First-principles data

At the HSE06 hybrid DFT level, (NH3OH)2TiF6·2H2O (P2_1/c) shows a computed VBM–CBM gap of 5.9 eV. According to r2SCAN meta-GGA, the (211) facet of Ir4Mg3Ta (Im-3m) has a surface energy of 2.5 J/m^2. According to r2SCAN meta-GGA, As2CNTi4 (P-3m1) has a computed VBM–CBM gap of 0.0 eV. According to r2SCAN meta-GGA, F6LiTc (Fm-3m) has a rate of change of the band gap with pressure of -34.4 meV/GPa, a computed band gap volume deformation potential of 1.21 eV, a computed aV (lowest direct gap) of 0.31 eV, a volume scaling exponent of the magnetic moment of 0.01 and a K of 35.3 GPa. According to r2SCAN meta-GGA, Au2Ga5Mg12 (C2/m) has a total DOS at the Fermi energy calculated with SOC of 0.31 per eV per atom. According to r2SCAN meta-GGA, Sr2Cu3GaGe4 (P-4m2) has a C11 of 119 GPa, a C12 of 40.6 GPa, a C13 of 62.6 GPa, a C33 of 119 GPa, a C44 of 40.9 GPa and a C66 of 40.6 GPa. At the HSE06 with spin–orbit coupling level, holes in corundum-type Mg4Ta2O9 (P-3c1) shows a thermoelectric power (TEP) at 600 K with doping of 1e+18 per cubic centimetre of 773 μV/K, a thermoelectric power (TEP) at 600 K with doping of 1e+19 per cubic centimetre of 575 μV/K, a thermoelectric power (TEP) at 600 K with doping of 1e+20 per cubic centimetre of 378 μV/K and a thermoelectric power (TEP) at 600 K with doping of 1e+21 per cubic centimetre of 191 μV/K. According to r2SCAN meta-GGA, Heusler Co2MnSn has a rigidity modulus of 92.1 GPa, an elastic modulus of 235 GPa, a Poisson's ratio σ of 0.27, a mass density of 9.19 g cm⁻³, a K of 173 GPa and an elastic anisotropy index Aᵁ of 0.70. According to SevenNet-0 (machine-learned potential), Mo3Ag4Cu (P2/m) has a formation energy from the elements of 0.4 eV/atom. At the r2SCAN meta-GGA level, NiRu2Sc3 (P4/mmm) shows a formation energy from the elements of -0.6 eV/atom. According to r2SCAN meta-GGA, double perovskite AlCa2O6Ta (at 300 K) has a κ_lat (a axis) of 6.6 W m⁻¹ K⁻¹, a b-direction phonon thermal conductivity kph of 6.2 W m⁻¹ K⁻¹ and a c-axis phonon thermal conductivity kph of 6.4 W m⁻¹ K⁻¹. According to r2SCAN with HSE06 band edges, interstitial O in Pr2O2Te (I4/mmm) (remark: further charges may be stable; 4f levels left out) has a trap level Et − Ev (0/2−) of 1.33 eV and a trap depth Ec − Et (0/2−) of 1.03 eV.